Simulation summary

[r²SCAN+rVV10] Pm-3m RuAl(100) on P42/mnm ZnSb2O6(100) (remark: this method failed a lab check: work of separation): separation work = 2.94 J/m²
[r²SCAN+rVV10] B2 PrCd(110)/cubic BP(110) stack (remark: this method failed a lab check: work of separation): separation work = 2.18 J/m²
[r²SCAN+rVV10] rhombohedral BaGeF6(11-20)/orthorhombic SrSi6N8(100) stack: separation work = 1.30 J/m², shortest nearest-neighbor distance across the interface = 1.63 Å, interface dipole barrier = -1.44 eV
[r²SCAN+rVV10] Os(0001) deposited on SrHfO3(001) (remark: this method failed a lab check: a work of adhesion's change between two substrates): ideal work of separation (W_sep) = 1.79 J/m², Wad (capped at 2γ_metal) = 1.79 J/m², wetting angle = 121 °